## Ti3GaN (Cmcm)
DFT-r2SCAN results
median phonon energy weighted by contribution to the resistivity at 77 K: 21 meV

## Ba4SrSn5O15 (P4/mmm)
DFT-r2SCAN results
static dielectric constant: 22

## PdGa4Al (I4/mcm, #140), Cd(Al) defect, with 12.5% cadmium
HISS results
N(E) within ~0.4 eV of EF: 0.202 states/eV per atom

## PtAu3 (Pmmm, #47)
r²SCAN+SOC results
N(E) within ~0.2 eV of EF: 0.379 states/eV per atom
mean carrier speed at the Fermi energy: 7.455 10⁵ m/s

## FePd12Pt3 (P4/mmm)
DFT-r2SCAN results
net magnetization: 0.42 T
Fermi-level spin polarization: -42 %

## CuMgMn4O8 (P1, #1)
r²SCAN+U results
elastic stiffness C45: 2.1 GPa
elastic stiffness C46: 5.2 GPa
elastic stiffness C56: 5.2 GPa

## PbZn8Be8Ge15N32 (P-4, #81)
B3LYP results
magnetic moment per atom: 0.0 μB per atom

## CaBi2MnO6 (R3)
r²SCAN+U results
shear modulus of elasticity: 21.4 GPa
elastic modulus: 59.8 GPa
Poisson ratio (ν): 0.40
crystal density: 7.54 g/cm3
bulk modulus B: 94.6 GPa
universal anisotropy index (5G_V/GR + KV/KR − 6): 14

## CsNa2BO3 (Pmmn, #59)
DFT-r2SCAN results
magnetic moment per atom: 0.0 μB per atom

## Ag2CdSiTe3Se (Cm, #8)
r²SCAN+rVV10 results
electron density-of-states effective mass: 0.11 mₑ
effective density of states at the conduction band edge at room temperature: 9.4e+17 cm⁻³
energy offset of the second conduction band from the first: 1.16 eV
mh*: 0.58 mₑ
mh* (DOS): 1.6 mₑ
effective density of states in the valence band at room temperature: 5.1e+19 cm⁻³

## C10H7N3S2 (P2_1/m, #11)
r²SCAN+rVV10 results
energy above hull (E_hull): 294 meV per atom
atomisation energy per atom: 5.06 eV atom⁻¹
crystal density: 1.56 g/cm3

## Pb3SnI2Br6 (C2/m, #12)
r²SCAN+rVV10 results
calculated smallest direct gap including spin–orbit coupling (SOC): 1.79 eV

## KC6O3NH2Cl2 (P-1, #2)
r²SCAN+rVV10 results
modulus of the nitrogen nuclear quadrupole coupling e²Qq/h: 1.03 MHz
position of the highest-frequency peak in the nitrogen NQR spectrum: 1.02 MHz

## Ca3S2Te (P-3m1, #164)
TASK results
calculated energy gap: 2.4 eV

## Mg3ZnSe2Te2 (Pmm2, #25)
PET-OMAD-S (machine-learned potential) results
G_Hill: 14.24 GPa
aggregate Young's modulus Y (VRH): 38.40 GPa
Poisson's ratio from the Hill-averaged bulk and shear moduli: 0.348
longitudinal sound speed in the polycrystalline material: 3.900 km/s
isotropic aggregate VS: 1.880 km/s
elastic Debye temperature θD: 206.2 K

## SrCu2Al9 (I4_1/amd, #141)
DFT-r2SCAN results
absorptive part of the interband relative permittivity at 0.5 eV: 192
absorptive part of the interband relative permittivity at 0.75 eV: 124
absorptive part of the interband relative permittivity at 1 eV: 81
absorptive part of the interband relative permittivity at 1.25 eV: 62
absorptive part of the interband relative permittivity at 1.5 eV: 46
absorptive part of the interband relative permittivity at 2 eV: 25